Calculated properties

At the BEEF-vdW level, Y3Sc3Ga2N8 (R3m) shows a cell volume V (hexagonal axes) of 591.9 Å³ and a number of formula units Z of 3.